{"formula": "KCe(NH2)4", "sg": "C2/c, No. 15", "xc": "DFT-r2SCAN", "magnetization [T]": 0.070}
{"formula": "TiVRuSn", "sg": "F-43m, No. 216", "xc": "DFT-r2SCAN", "magnetization [T]": 0.55}
{"formula": "ordered Mg0.5Zn1.5Zr", "sg": "P4/mmm, No. 123", "xc": "DFT-r2SCAN", "magnetization [T]": 0.090, "Fermi-level spin polarization [%]": -16}
{"formula": "FeCr2TiO6", "sg": "P1, No. 1", "xc": "r2SCAN+U", "magnetization [T]": 0.23}
{"formula": "Ba6PdIn", "sg": "C2/m, No. 12", "xc": "r2SCAN+rVV10", "magnetization [T]": 0.036, "Fermi-level spin polarization [%]": -18}
{"formula": "SrSc2Ni9", "sg": "R-3m, No. 166", "xc": "DFT-r2SCAN", "magnetization [T]": 0.17, "Fermi-level spin polarization [%]": -40}
{"formula": "TaMnFe", "sg": "Imma, No. 74", "xc": "DFT-r2SCAN", "magnetization [T]": 1.07, "Fermi-level spin polarization [%]": 3}
{"formula": "SrLaBi", "sg": "I4/mmm, No. 139", "xc": "r2SCAN+rVV10", "magnetization [T]": 0.070, "Fermi-level spin polarization [%]": 26}
{"formula": "Mn2Fe2IrPtAl2", "sg": "P-4m2, No. 115", "xc": "DFT-r2SCAN", "magnetization [T]": 0.009, "Fermi-level spin polarization [%]": -12}
{"formula": "Co2RhPd", "sg": "P4/mmm, No. 123", "xc": "DFT-r2SCAN", "magnetization [T]": 1.24, "Fermi-level spin polarization [%]": -60}
{"formula": "Sr2UPuO6", "sg": "P21/c, No. 14", "xc": "r2SCAN+U", "magnetization [T]": 0.44}
{"formula": "Ta6VAl", "sg": "Pm-3, No. 200", "xc": "DFT-r2SCAN", "magnetization [T]": 0.11, "Fermi-level spin polarization [%]": -17}